Simulation summary

compound	space group	method	remark	result
SnYLa<sub>2</sub>	#123	GGA-PBEsol	-	unit cell volume (4 atoms) 116.1 Å³
Zr<sub>4</sub>P<sub>3</sub>O	#65	r²SCAN	-	unit cell volume (Z = 2) 271.0 Å³
hexagonal GeSb<sub>2</sub>Te<sub>4</sub>	#166	optB86b-vdW	-	unit cell volume (hexagonal axes, 21 atoms) 650.6 Å³
Ru<sub>5</sub>Nb<sub>2</sub>Ta<sub>2</sub>Ti	#123	r²SCAN	-	unit cell volume 155.6 Å³; number of formula units Z 1; volume per atom 15.56 Å³
AlGd<sub>3</sub>Ge	#221	GGA-PBE	-	unit cell volume 162.5 Å³; number of atoms in the cell 5; volume per atom 32.49 Å³
lautite (CuAsS)	#62	GGA-PBEsol	-	volume of the unit cell 227.2 Å³; number of formula units Z 4; volume per atom 18.93 Å³
FeLaO<sub>3</sub>	#74	GGA-PBEsol	-	unit cell volume 236.1 Å³; number of formula units Z 4
WLuO<sub>4</sub>	#65	PET-OMAD-S (machine-learned potential)	doubtful: it relaxed to a cell whose proportions differ from the given one's by over 8%	unit cell volume (12 atoms) 151.6 Å³